DFT results

compound, symmetry, theory, result
Li₃Cr₂VO₆, "C2/m, no. 12", r2SCAN+U, ⟨q_Bader⟩(Li) 0.90 e; ⟨q_Bader⟩(Cr) 1.81 e; ⟨q_Bader⟩(V) 1.90 e; ⟨q_Bader⟩(O) -1.37 e
KRh2P2, I4/mmm, DFT (r2SCAN), ⟨q_Bader⟩(K) 0.80 e; ⟨q_Bader⟩(Rh) -0.13 e; ⟨q_Bader⟩(P) -0.27 e
C4H10Cu2I2N2, C2/c, r2SCAN+rVV10, ⟨q_Bader⟩(N) -1.09 e; ⟨q_Bader⟩(H) 0.10 e; ⟨q_Bader⟩(Cu) 0.41 e; ⟨q_Bader⟩(C) 0.31 e; ⟨q_Bader⟩(I) -0.45 e
LaAg₃Ga, "Cmcm, no. 63", DFT (r2SCAN), ⟨q_Bader⟩(La) 1.56 e; ⟨q_Bader⟩(Ag) -0.44 e; ⟨q_Bader⟩(Ga) -0.24 e
TiCo₂Pt, "P4/mmm, no. 123", DFT (r2SCAN), ⟨q_Bader⟩(Ti) 1.51 e; ⟨q_Bader⟩(Co) -0.10 e; ⟨q_Bader⟩(Pt) -1.31 e
TlYVCl₆, "P3̄1c, no. 163", r2SCAN+U+rVV10, ⟨q_Bader⟩(Tl) 0.80 e; ⟨q_Bader⟩(Y) 2.18 e; ⟨q_Bader⟩(V) 1.45 e; ⟨q_Bader⟩(Cl) -0.74 e
CuAlGeS₄, "I4̄, no. 82", DFT (r2SCAN), ⟨q_Bader⟩(Cu) 0.55 e; ⟨q_Bader⟩(Al) 2.33 e; ⟨q_Bader⟩(Ge) 1.41 e; ⟨q_Bader⟩(S) -1.07 e
Ni₃Mn₃Te₂O₁₆, "Cm, no. 8", r2SCAN+U, ⟨q_Bader⟩(Ni) 1.44 e; ⟨q_Bader⟩(Mn) 2.01 e; ⟨q_Bader⟩(Te) 3.39 e; ⟨q_Bader⟩(O) -1.07 e
CaSc₂Ga₄, "Immm, no. 71", DFT (r2SCAN), ⟨q_Bader⟩(Ca) 1.37 e; ⟨q_Bader⟩(Sc) 1.50 e; ⟨q_Bader⟩(Ga) -1.09 e
Y₄IrCu₃, "Pmm2, no. 25", DFT (r2SCAN), ⟨q_Bader⟩(Y) 1.56 e; ⟨q_Bader⟩(Ir) -2.16 e; ⟨q_Bader⟩(Cu) -1.35 e
CsPaOBr₄, "C2/m, no. 12", r2SCAN+rVV10, ⟨q_Bader⟩(Cs) 0.84 e; ⟨q_Bader⟩(Pa) 2.70 e; ⟨q_Bader⟩(O) -1.14 e; ⟨q_Bader⟩(Br) -0.60 e
Cu₆NbVTe₈, "P4̄2m, no. 111", r2SCAN+rVV10, ⟨q_Bader⟩(Cu) 0.13 e; ⟨q_Bader⟩(Nb) 1.29 e; ⟨q_Bader⟩(V) 1.16 e; ⟨q_Bader⟩(Te) -0.41 e
ScMg₃Pd₁₂, "P4/mmm, no. 123", DFT (r2SCAN), ⟨q_Bader⟩(Sc) 1.67 e; ⟨q_Bader⟩(Mg) 1.62 e; ⟨q_Bader⟩(Pd) -0.54 e
K₂AuAlCl₆, "C2, no. 5", r2SCAN+rVV10, ⟨q_Bader⟩(K) 0.87 e; ⟨q_Bader⟩(Au) 0.26 e; ⟨q_Bader⟩(Al) 2.46 e; ⟨q_Bader⟩(Cl) -0.74 e
Tl2MnSb2S6, C2/m, r2SCAN+rVV10, ⟨q_Bader⟩(Tl) 0.62 e; ⟨q_Bader⟩(Mn) 1.31 e; ⟨q_Bader⟩(Sb) 1.38 e; ⟨q_Bader⟩(S) -0.89 e
C₁₀H₈ClNO, "P1̄, no. 2", r2SCAN+rVV10, ⟨q_Bader⟩(C) 0.16 e; ⟨q_Bader⟩(H) 0.14 e; ⟨q_Bader⟩(O) -1.18 e; ⟨q_Bader⟩(N) -1.32 e; ⟨q_Bader⟩(Cl) -0.24 e
Na₃CrPu₂Te₆, "C2/m, no. 12", r2SCAN+rVV10, ⟨q_Bader⟩(Na) 0.85 e; ⟨q_Bader⟩(Cr) 1.09 e; ⟨q_Bader⟩(Pu) 1.59 e; ⟨q_Bader⟩(Te) -1.13 e
Ni₄GaGe₃, "Pmc2₁, no. 26", DFT (r2SCAN), ⟨q_Bader⟩(Ni) -0.21 e; ⟨q_Bader⟩(Ga) 0.42 e; ⟨q_Bader⟩(Ge) 0.14 e
EuRh₃B₂, "P6/mmm, no. 191", DFT (r2SCAN), ⟨q_Bader⟩(Eu) 1.28 e; ⟨q_Bader⟩(Rh) -0.38 e; ⟨q_Bader⟩(B) -0.07 e
Y₂Pd₂Cu₃, "C2/m, no. 12", DFT (r2SCAN), ⟨q_Bader⟩(Y) 1.70 e; ⟨q_Bader⟩(Pd) -1.10 e; ⟨q_Bader⟩(Cu) -0.40 e
Cs₂Y₆N₂Te₇, "C2/m, no. 12", r2SCAN+rVV10, ⟨q_Bader⟩(Cs) 0.78 e; ⟨q_Bader⟩(Y) 1.90 e; ⟨q_Bader⟩(N) -1.83 e; ⟨q_Bader⟩(Te) -1.33 e
ZrTiCu, "P4/mmm, no. 123", DFT (r2SCAN), ⟨q_Bader⟩(Zr) 0.41 e; ⟨q_Bader⟩(Ti) 0.81 e; ⟨q_Bader⟩(Cu) -1.22 e
Sc₃PtZn₃Si₂, "P6̄2m, no. 189", DFT (r2SCAN), ⟨q_Bader⟩(Sc) 1.57 e; ⟨q_Bader⟩(Pt) -1.74 e; ⟨q_Bader⟩(Zn) 0.01 e; ⟨q_Bader⟩(Si) -1.50 e
Mg₂Pd₉Te, "P4/mmm, no. 123", DFT (r2SCAN), ⟨q_Bader⟩(Mg) 1.62 e; ⟨q_Bader⟩(Pd) -0.40 e; ⟨q_Bader⟩(Te) 0.40 e